Task: estimate the r2SCAN result for Nb3C2 in P4/mbm.
Answer: cell volume V 121.3 Å³, number of atoms in the cell 10 and volume per atom 12.13 Å³

Q: What does r2SCAN give for Sn4C3Ge in Amm2?
A: The cell volume V (Z = 2) is 304.2 Å³.

Task: estimate the r2SCAN+rVV10 result for ordered CdSe0.2S0.8 in R3m.
Answer: cell volume V (hexagonal axes) 770.1 Å³ and number of atoms in the cell 30

Q: What does LDA give for rutile HfO2 in P4_2/mnm?
A: The cell volume V is 72.56 Å³ and the number of formula units Z is 2.

Q: What does rev-vdW-DF2 give for Ti2S3Se in Pm?
A: The cell volume V is 116.8 Å³ and the number of formula units Z is 1.

Task: estimate the optB88-vdW result for Zn3InAlSeS5 in R3.
Answer: cell volume V (hexagonal axes, Z = 3) 748.4 Å³

Task: estimate the r2SCAN+rVV10 result for Hf2(PO4)2(SeO4) in Pc.
Answer: cell volume V (68 atoms) 975.1 Å³

Q: What does r2SCAN+rVV10 give for Th2TeSe in R-3m?
A: The cell volume V (hexagonal axes, 12 atoms) is 343.4 Å³ and the volume per atom is 28.62 Å³.